DFT results

Q: What does BLYP give for Cr5Ge3 (I4/mcm) (remark: in its own antiferromagnetic order)?
A: The net moment per formula unit is 0.00 μB.

Q: What does r²SCAN give for RbEr(SeO3)Cl2 (P2_1/c) (remark: 4f moments left out)?
A: The total spin moment is 0.00 μB per formula unit.

Q: What does r2SCAN+rVV10 give for MgAl(BO3)(CO3) (R3)?
A: The net magnetic moment is 0.00 μB/formula unit.

Q: What does r²SCAN give for Y5Al2Sb (Cmcm)?
A: The magnetic moment is 0.00 μB/formula unit.

Task: estimate the r²SCAN result for Sr6Mg23 (Fm-3m).
Answer: net moment 0.00 μB/formula unit

Q: What does r2SCANh give for BaHg3Ti4O12 (Im-3)?
A: The magnetic moment is 0.00 μB/formula unit.

Task: estimate the r2SCAN+rVV10 result for UI2Br2 (C2/c).
Answer: total spin moment 2.0 μB per formula unit

Task: estimate the r²SCAN result for RhIn2 (P4/mmm).
Answer: magnetic moment 0.00 μB per formula unit

Q: What does GGA-PBEsol give for CdMnSe2 (Cm)?
A: The net magnetic moment per f.u. is 0.00 μ_B.

Q: What does r²SCAN give for Y2Co2Ge3 (Cmcm)?
A: The magnetic moment is 0.00 μB per formula unit.

Task: estimate the r²SCAN result for YCuO3 (Pnma).
Answer: total magnetic moment per formula unit 0.00 μB

Q: What does r²SCAN give for Li5InB3 (C2/m)?
A: The total magnetic moment is 0.00 μB/formula unit.

Q: What does GGA-PBE give for Cs4Cu3F8 (Immm)?
A: The total spin moment is 0.00 μB per formula unit.

Q: What does r²SCAN give for Ni2BH (I4/mcm)?
A: The total magnetic moment is 0.00 μB/formula unit.

Task: estimate the r2SCAN+rVV10 result for Bi4O2(SO4)S3 (C2).
Answer: net magnetic moment per f.u. 0.00 μ_B

Task: estimate the HSE06 result for Ti4Zr2CoRh5 (I4/mmm) (remark: another spin order may be lower).
Answer: total magnetic moment 0.86 μB per formula unit

Q: What does GGA-PBE give for plutonium tetraboride (P4/mbm)?
A: The total spin moment is 0.00 μB per formula unit.

Q: What does r²SCAN give for Sc2MnRu5Si2 (P4/mbm)?
A: The total magnetic moment per formula unit is 0.00 μB.

Q: What does r²SCAN give for Cu2Sc2O2SeS (P4mm)?
A: The net magnetic moment per f.u. is 0.00 μ_B.

Task: estimate the r2SCAN+rVV10 result for CsKI2F4 (C2/m).
Answer: magnetic moment 0.00 μB per formula unit

Task: estimate the r²SCAN result for La3Tl4Ge (I4/mcm).
Answer: total spin moment 0.00 μB per formula unit

Task: estimate the WC result for Rh2CoSn (I4/mmm).
Answer: total spin moment 2.18 μB per formula unit

Task: estimate the r2SCAN+rVV10 result for cobalt ditelluride (P-3m1).
Answer: net magnetic moment 0.00 μB/formula unit

Q: What does r2SCAN+rVV10 give for KRu2P2 (I4/mmm)?
A: The net moment is 0.00 μB/formula unit.

Task: estimate the r²SCAN result for TiW2Ga2B4 (Immm).
Answer: total magnetic moment per formula unit 0.00 μB

Q: What does r²SCAN give for CrZrCN (R3m) (remark: not the ground state)?
A: The total spin moment per formula unit is 2.73 μB.

Task: estimate the r²SCAN result for SrRhPF (P4/nmm).
Answer: magnetic moment per formula unit 0.4 μB

Task: estimate the PBEsol+SOC result for nickel carbodiimide (Cmcm).
Answer: net magnetic moment 0.00 μB/formula unit

Task: estimate the r²SCAN result for CuHf2O5 (P-1).
Answer: magnetic moment 0.00 μB/formula unit

Task: estimate the r2SCANh result for bixbyite titanium(III) oxide.
Answer: magnetic moment 2.0 μB per formula unit

Task: estimate the GGA-PBEsol result for EuAgBi (P6_3/mmc).
Answer: net moment per formula unit 6.97 μB

Task: estimate the r2SCAN+rVV10 result for RbCaAg2Te4 (I4mm).
Answer: net magnetic moment per f.u. 0.00 μ_B